First-principles data

DFT-HSE06 gives Ga5N2As3 (Imm2) a cell volume of 351.0 Å³ and a number of formula units Z of 2.

DFT-r2SCAN gives LiMgHgSb (F-43m) a cell volume (16 atoms) of 349.4 Å³.

DFT-PBEsol predicts that ordered In$_{0.4}$Ga$_{0.2}$Al$_{0.4}$P$_{0.6}$Sb$_{0.4}$ (C2, no. 5) has a cell volume (40 atoms) of 1021 Å³.

DFT-r2SCAN predicts that NaHS (P2$_{1}$/m, no. 11) has a cell volume (Z = 2) of 101.9 Å³.

r2SCAN+rVV10 predicts that Fe$_{2}$ZnO$_{2}$F$_{4}$ (C2/m, no. 12) has a cell volume (36 atoms) of 394.6 Å³.

PET-OMat-S (machine-learned potential) predicts that CuGeP$_{2}$ (I$\bar{4}$2d, no. 122) has a cell volume of 305.4 Å³, a number of formula units Z of 4 and a volume per atom of 19.09 Å³.

DFT-r2SCAN predicts that BAsS$_{3}$ (P2$_{1}$3, no. 198) has a cell volume of 614.4 Å³ and a number of formula units Z of 4.

PET-OMat-S (machine-learned potential) gives Ru$_{3}$ZrO$_{8}$ (Immm, no. 71) a cell volume of 271.8 Å³ and a number of atoms in the cell of 24.

DFT-r2SCAN gives LiB (R$\bar{3}$m, no. 166) a cell volume (hexagonal axes, 12 atoms) of 138.4 Å³.

r2SCAN+D3(BJ) gives SnMgH$_{6}$ (P312, no. 149) a cell volume (8 atoms) of 81.39 Å³ and a volume per atom of 10.17 Å³.

SevenNet-l3i5 (machine-learned potential) predicts that ordered Al$_{0.25}$In$_{0.5}$Ga$_{0.25}$Te$_{0.75}$Se$_{0.25}$ (Immm, no. 71) has a cell volume of 446.1 Å³ and a number of atoms in the cell of 16.

SG4 gives In$_{6}$CuSb$_{2}$ (P$\bar{6}$2m, no. 189) a cell volume (Z = 1) of 219.5 Å³.

HISS+SOC predicts that Mg3Y2Cu2 (Cmmm) (remark: doubtful: it relaxed to a cell whose proportions differ from the given one's by over 8%) has a cell volume of 316.4 Å³ and a number of formula units Z of 2.

DFT-r2SCAN predicts that CdCaSi$_{2}$P$_{4}$ (Pc, no. 7) has a cell volume of 355.4 Å³ and a number of atoms in the cell of 16.

r2SCAN+D3 gives calcite CaCO$_{3}$ (R$\bar{3}$c, no. 167) a cell volume (hexagonal axes, Z = 6) of 363.9 Å³.

r2SCAN+U gives Sr2V2O5 (Ama2) a cell volume (72 atoms) of 984.2 Å³.